First-principles data

formula; method; shortest interatomic distance across the interface [Å]
SiO2(100) (P4_12_12)/hexagonal MoSe2(0001) stack, coincidence cell 2; r2SCAN+rVV10; 2.56